{"compound": "film of orthorhombic SrCaSn(001) on rhombohedral CaCO₃(101̄4)", "method": "r²SCAN+rVV10", "ideal work of separation (W_sep) [J m-2]": 0.759, "shortest film–substrate distance [angstrom]": 2.48, "interfacial dipole shift [eV]": 1.12}